Zr<sub>3</sub>Ti<sub>2</sub>Ir<sub>3</sub> (P6<sub>3</sub>/mcm, no. 193) | linear response in r2SCAN | λ<sub>ep</sub> (r2SCAN) 0.64